Computed values

Calculations on Rb2Tl2PbBr6 (space group C2/m) with r2SCAN+rVV10 yield a field gradient Vzz (Rb) of -1.78 ×10²¹ V/m², a field gradient's asymmetry (Rb) of 0.96, a quadrupole coupling size (Rb) of 5.74 MHz, a highest NQR line (Rb) of 3.28 MHz, a field gradient Vzz (Tl) of 2.25 ×10²¹ V/m² and a field gradient's asymmetry (Tl) of 0.34.